r2SCAN run on Sc2InAlO6 (P-6m2) finished: volume of the unit cell = 116.9 Å³, number of formula units Z = 1, volume per atom = 11.69 Å³
LDA run on ordered GeTe0.25Se0.75 (R3m) finished: unit cell volume (hexagonal axes) = 545.9 Å³, number of atoms in the cell = 24
r2SCAN run on Ni4O3 (P4/mmm) finished: unit cell volume (Z = 5) = 326.2 Å³
PET-MAD-S 1.6 (machine-learned potential) run on Sc4BN5 (C2/m) finished: unit-cell volume (Z = 2) = 208.3 Å³, volume per atom = 10.41 Å³
PBEsol run on CaPbSn2Te2S2 (Imma) finished: volume of the unit cell = 911.0 Å³, number of formula units Z = 4
r²SCAN+U run on NiSi2O5 (Pbam) finished: cell volume = 176.3 Å³, number of formula units Z = 2
SevenNet-l3i5 (machine-learned potential) run on NaKTaNbO6 (R3) (remark: doubtful) finished: volume of the conventional unit cell (hexagonal axes, 30 atoms) = 393.2 Å³
r²SCAN-L run on KMnF2Cl2 (P4/mmm) finished: unit-cell volume (Z = 1) = 119.7 Å³
revPBE+D3(BJ) run on Na4Au2SbAs (Amm2) finished: cell volume V = 361.0 Å³, number of atoms in the cell = 16
PET-OMAD-S (machine-learned potential) run on MgScAl6 (P4/mmm) finished: unit cell volume (8 atoms) = 137.6 Å³
optPBE-vdW run on In6NP2As3 (P3m1) finished: unit-cell volume = 318.2 Å³, number of formula units Z = 1
PBEsol run on CdZn5Sb4 (P-42m) finished: unit cell volume = 253.1 Å³, number of atoms in the cell = 10
HSE06 run on NaPdPS4 (I4/mcm) finished: cell volume (Z = 4) = 687.2 Å³
r²SCAN+rVV10 run on FeP3N6 (I-42d) finished: volume of the conventional unit cell = 434.0 Å³, number of formula units Z = 4
PBE run on NaCr2O4 (C2/m) finished: cell volume = 163.7 Å³, number of formula units Z = 2
r2SCAN run on TaVO5 (Pnma) finished: conventional cell volume (28 atoms) = 399.6 Å³, volume per atom = 14.27 Å³